Formula; Symmetry; Method; Remark; Total spin moment [μB/formula unit]
intermetallic Y2Co3; Cmce; r²SCAN; -; 0.00
Cu2MgSiTe4; I-42m; r2SCAN+rVV10; -; 0.00
LiW2O4I2Br3; C2/c; r2SCAN+rVV10; -; 0.00
Cs2KMn2O4; Cmcm; PBE+U; another spin order may be lower; 7.00
Cu2FeVO4 (copper iron vanadium oxide); C2/m; r2SCAN+U; -; 0.00
intermetallic Co4Ni8Pt; C2/m; r²SCAN; -; 13.77
Tl2Mg(CO3)2; R-3; r2SCAN+rVV10; -; 0.00
Li2Be(NH2)4; C2; HSE; -; 0.00